DFT results

- tetragonal CsNaMoSe4 (I-4, no. 82): r2SCAN+rVV10 magnetic moment 0.00 μB/formula unit
- orthorhombic Mn5Al (Cmmm, no. 65): PBEsol magnetic moment 3.37 μB/formula unit
- AgCuGeTe3 (P21/m): r2SCAN+rVV10 magnetic moment 0.00 μB/formula unit
- monoclinic Sr2AgFe2N3 (C2/c, no. 15): r2SCAN magnetic moment 0.00 μB/formula unit
- orthorhombic LiFeO2 (Pmmn, no. 59): r2SCAN+U magnetic moment 0.00 μB/formula unit
- Ta6CoC3S6 (C2/m): r2SCAN (remark: other calculations of this phase find no net moment) magnetic moment 1.74 μB/formula unit
- scheelite ErVO4: r2SCAN (remark: other calculations of this phase find no net moment) magnetic moment 3.0 μB/formula unit
- rhombohedral FeCoRuGe (R3m, no. 160): N12 (remark: another spin order may be lower) magnetic moment 4.47 μB/formula unit